DFT-r2SCAN predicts that LiYb2Fe2N3 (space group C2/c) has a mean Bader basin volume (Li) of 3.1 Å³, a mean Bader basin volume (Yb) of 15.0 Å³, a mean Bader basin volume (Fe) of 14.3 Å³ and a mean Bader basin volume (N) of 13.7 Å³.
DFT-r2SCAN gives Ir (space group P63/mmc) a mean Bader basin volume (Ir) of 14.2 Å³.
DFT-r2SCAN gives ZrVRh₆ intermetallic (space group P4/mmm) a mean Bader basin volume (Zr) of 11.7 Å³, a mean Bader basin volume (V) of 9.1 Å³ and a mean Bader basin volume (Rh) of 15.6 Å³.
DFT-r2SCAN gives the europium rhenium oxide Eu₄Re₆O₁₉ (space group I23) a mean Bader basin volume (Eu) of 17.2 Å³, a mean Bader basin volume (Re) of 9.9 Å³ and a mean Bader basin volume (O) of 12.8 Å³.
DFT-r2SCAN gives BaIrTeO₆ (space group P312) a mean Bader basin volume (Ba) of 26.1 Å³, a mean Bader basin volume (Ir) of 12.7 Å³, a mean Bader basin volume (Te) of 9.2 Å³ and a mean Bader basin volume (O) of 15.2 Å³.
DFT-r2SCAN gives VZn₈ intermetallic (space group I4/mmm) a mean Bader basin volume (V) of 12.3 Å³ and a mean Bader basin volume (Zn) of 14.4 Å³.
DFT-r2SCAN gives Ba₂PdAl₇ intermetallic (space group P4̄m2) a mean Bader basin volume (Ba) of 26.4 Å³, a mean Bader basin volume (Pd) of 28.4 Å³ and a mean Bader basin volume (Al) of 21.3 Å³.
r2SCAN+U gives Ca3Mn(SO4)2(OH)6·3H2O (space group P63/mmc) a mean Bader basin volume (Ca) of 11.8 Å³, a mean Bader basin volume (Mn) of 6.7 Å³, a mean Bader basin volume (H) of 1.9 Å³, a mean Bader basin volume (S) of 3.5 Å³ and a mean Bader basin volume (O) of 15.6 Å³.
DFT-r2SCAN predicts that PtAuZn (space group P2/m) has a mean Bader basin volume (Pt) of 18.5 Å³, a mean Bader basin volume (Au) of 17.1 Å³ and a mean Bader basin volume (Zn) of 10.6 Å³.
r2SCAN+rVV10 predicts that LiGeN (space group P6₃mc) has a mean Bader basin volume (Li) of 3.4 Å³, a mean Bader basin volume (Ge) of 17.6 Å³ and a mean Bader basin volume (N) of 14.8 Å³.
DFT-r2SCAN gives La2AgAuGe2 (space group P-6m2) a mean Bader basin volume (La) of 22.6 Å³, a mean Bader basin volume (Ag) of 23.0 Å³, a mean Bader basin volume (Au) of 26.3 Å³ and a mean Bader basin volume (Ge) of 25.0 Å³.
DFT-r2SCAN gives Ti₄RhPd intermetallic (space group Cmmm) a mean Bader basin volume (Rh) of 21.9 Å³ and a mean Bader basin volume (Pd) of 20.6 Å³.